DFT results

HfMgO6Sc2 [#146] by r2SCAN meta-GGA => highest thickness-shear piezoelectric coupling K² 0.2 %, maximum e31,f 0.28 C/m2, maximum energy harvesting figure of merit 0.55 GPa